Calculated properties

Formula & Symmetry & Functional & Remark & Magnetic moment [μB per formula unit] \\
\hline
sodium gallium titanium oxide NaGaTiO$_4$ & Pmmn & r²SCAN+U & - & 0.00 \\
yttrium hafnium nitride Y$_{10}$HfN$_{12}$ & Cm & DFT (r2SCAN) & - & 0.00 \\
cadmium tin fluoride CdSnF$_6$ & R$\bar{3}$ & r²SCAN+rVV10 & - & 0.00 \\
FeCoPt2 & Cm & vdW-DF-cx & another spin order may be lower & 5.37 \\
Ru3Co6Ni5 & P3m1 & DFT (PBEsol) & another spin order may be lower & 9.93 \\
magnesium silver phosphide MgAgP & F$\bar{4}$3m & HSEsol & - & 0.00 \\
KCo2ScS4 & P-3m1 & DFT (r2SCAN) & - & 0.00 \\
silver manganese vanadium selenide AgMnVSe$_4$ & Imma & r²SCAN+rVV10 & - & 5.03 \\
scandium molybdenum nitride ScMoN$_2$ & P6$_3$/mmc & DFT (r2SCAN) & - & 0.00 \\
cesium praseodymium oxide CsPrO$_2$ & P6$_3$/mmc & DFT (r2SCAN) & 4f moments left out & 0.00 \\
Gd$_2$Co$_2$Si$_5$Ge & Amm2 & DFT (PBEsol) & another spin order may be lower & 13.72 \\
Hf$_2$NbIn intermetallic & Cmcm & r²SCAN+rVV10 & - & 0.00 \\